Formula & Symmetry & Functional & Result \\
\hline
Cs1 H2 K4 Rb1 Te2 & I4/mmm & PET-MAD-S 1.6 (machine-learned potential) & unit cell volume 657.9 Å³; number of formula units Z 2; volume per atom 32.89 Å³ \\
Hg2 Se4 Sn1 & I-4 & r2SCAN+rVV10 & unit cell volume (14 atoms) 393.7 Å³; volume per atom 28.12 Å³ \\